{"compound": "NbRh₃", "space_group": "Pm-3m, cubic", "method": "r2SCAN", "remark": "metallic, and in good metals electrons carry most of the heat", "electronic thermal conductivity LσT at room temperature (Wiedemann–Franz) [W/m-K]": 86, "Pugh's ductility index (B/G)": 1.73, "compressional wave velocity [km s⁻¹]": 6.49, "vt [km s⁻¹]": 3.71, "average speed of sound [km s⁻¹]": 4.12, "Debye temperature [K]": 504, "minimum lattice thermal conductivity κ_min [W/m-K]": 1.3}
{"compound": "La5Ni2Al3", "space_group": "Cmcm", "method": "r2SCAN", "remark": "metallic, and in good metals electrons carry most of the heat", "electronic thermal conductivity LσT at room temperature (Wiedemann–Franz) [W/m-K]": 3.2, "Pugh's ductility index (B/G)": 2.52, "compressional wave velocity [km s⁻¹]": 3.73, "vt [km s⁻¹]": 1.90, "average speed of sound [km s⁻¹]": 2.13, "Debye temperature [K]": 215, "minimum lattice thermal conductivity κ_min [W/m-K]": 0.48}
{"compound": "ZrTa₃Nb₄", "space_group": "P4/mmm, tetragonal", "method": "r2SCAN", "remark": "metallic, and in good metals electrons carry most of the heat", "electronic thermal conductivity at room temperature from the Wiedemann–Franz law (PBEsol) [W/m-K]": 24, "Pugh's ductility index (B/G)": 4.49, "compressional wave velocity [km s⁻¹]": 4.40, "vt [km s⁻¹]": 1.82, "average speed of sound [km s⁻¹]": 2.06, "Debye temperature [K]": 232, "minimum lattice thermal conductivity κ_min [W/m-K]": 0.64}
{"compound": "antiperovskite La₃AlN", "method": "r²SCAN+rVV10", "remark": "metallic, and in good metals electrons carry most of the heat", "r²SCAN Wiedemann-Franz electronic thermal conductivity κel at room temperature [W/m-K]": 19, "Pugh's ductility index (B/G)": 1.52, "compressional wave velocity [km s⁻¹]": 4.79, "vt [km s⁻¹]": 2.83, "average speed of sound [km s⁻¹]": 3.14, "Debye temperature [K]": 315, "minimum lattice thermal conductivity κ_min [W/m-K]": 0.66}